Simulation summary

Task: estimate the r²SCAN+rVV10 result for rubidium tin bismuth antimonide (Rb$_3$SnBiSb$_2$) (Cm).
Answer: density of states at the Fermi level 0.029 per eV per atom

Task: estimate the DFT (r2SCAN) result for intermetallic Ce$_2$Ni$_2$In (P4/mbm).
Answer: density of states at the Fermi level 1.32 per eV per atom

Q: What does r²SCAN+U give for calcium manganese oxide (CaMn$_4$O$_8$) (R-3m)?
A: The density of states at the Fermi level is 0.17 per eV per atom.

Task: estimate the r²SCAN+rVV10 result for intermetallic SrPd$_2$Bi$_2$ (C2/m).
Answer: density of states at the Fermi level 0.40 per eV per atom

Task: estimate the DFT (r2SCAN) result for intermetallic Y$_2$CoCu (P2$_1$/m).
Answer: density of states at the Fermi level 0.71 per eV per atom

Q: What does DFT (r2SCAN) give for intermetallic Nb$_2$Mn$_3$Pt (P6$_3$/mmc)?
A: The density of states at the Fermi level is 0.69 per eV per atom.

Task: estimate the DFT (r2SCAN) result for intermetallic Zr$_8$Ni$_3$Ag (P4/mmm).
Answer: density of states at the Fermi level 0.61 per eV per atom

Q: What does DFT (r2SCAN) give for hafnium phosphide (HfP) (R3m)?
A: The density of states at the Fermi level is 0.16 per eV per atom.